First-principles data

compound & space group & theory & result \\
\hline
sodium vanadium fluoride (Na2VF6) & P4_2/mnm, no. 136 & PBE+U & cell volume V 256.0 Å³; number of formula units Z 2 \\
CuPt-ordered In2AsSb & R3m, no. 160 & r2SCAN meta-GGA & cell volume V (hexagonal axes) 382.2 Å³; number of formula units Z 3 \\
La3YLu2Se3S3 & Cm, no. 8 & BEEF-vdW & cell volume V (Z = 2) 587.0 Å³ \\
magnesium tin oxide (MgSnO2) & P4mm, no. 99 & rev-vdW-DF2 & cell volume V (12 atoms) 210.8 Å³ \\
tantalum tungsten molybdenum carbide (TaW2Mo3C6) & P3m1, no. 156 & DFT (PBE) & cell volume V 127.4 Å³; number of atoms in the cell 12 \\
KH2N & P2_1/m, no. 11 & PET-OMat-S (machine-learned potential) & cell volume V 110.8 Å³; number of atoms in the cell 8 \\
C18H10N4 & C2/c, no. 15 & r²SCAN+rVV10 & cell volume V 1336 Å³; number of formula units Z 4 \\
cesium hafnium boride (CsHf12B27) & P6/mmm, no. 191 & r2SCAN meta-GGA & cell volume V 857.6 Å³; number of atoms in the cell 80 \\
PtTe2 & P-3m1 & optB88-vdW & cell volume V 77.55 Å³; number of atoms in the cell 3 \\
Al6BAs7 & R3m, no. 160 & GFN1-xTB (tight binding) & cell volume V (hexagonal axes, 42 atoms) 859.8 Å³ \\
A7 elemental antimony & - & r²SCAN-L & cell volume V (hexagonal axes) 193.8 Å³; number of atoms in the cell 6; volume per atom 32.30 Å³ \\
RhSbF6 & Fm-3m, no. 225 & r2SCAN meta-GGA & cell volume V (32 atoms) 568.0 Å³; volume per atom 17.75 Å³ \\
Ba6ZnN2 & C2/m & r²SCAN+rVV10 & cell volume V (18 atoms) 749.2 Å³ \\
CaPd8Al4 intermetallic & I4/mmm, no. 139 & DFT (PBE) & cell volume V (Z = 2) 417.6 Å³ \\
molybdenum thallium telluride (Mo3TlTe3) & P6_3/m, no. 176 & MACE-MPA-0 (machine-learned potential) & cell volume V 382.5 Å³; number of formula units Z 2 \\
CuIrS2 & P21/m & DFT (PBEsol) & cell volume V (Z = 2) 143.1 Å³; volume per atom 17.89 Å³ \\
Au3Bi & Pmmn & DFT (PBEsol) & cell volume V (8 atoms) 162.3 Å³ \\
m-zirconium(IV) oxide & - & MACE-MPA-0+D3(BJ) (machine-learned potential) & cell volume V (Z = 4) 145.0 Å³ \\
ScPtAgGa intermetallic & F-43m, no. 216 & DFT (PBEsol) & cell volume V (16 atoms) 259.5 Å³ \\
ScSi2O6 & P3 & r2SCAN meta-GGA & cell volume V (36 atoms) 496.8 Å³ \\
CdHg4Se2Te3 & Cm, no. 8 & r2SCAN meta-GGA & cell volume V 662.4 Å³; number of formula units Z 2 \\
Ta2O5 & Cmmm & PET-MAD-S 1.6 (machine-learned potential) & cell volume V (Z = 2) 193.0 Å³ \\
Fe3Sn & P63/mmc & MACE-MPA-0 (machine-learned potential) & cell volume V 113.4 Å³; number of formula units Z 2 \\
Mg3HgSe2Te2 & P3m1, no. 156 & DFT (PBEsol) & cell volume V 240.1 Å³; number of formula units Z 1; volume per atom 30.01 Å³ \\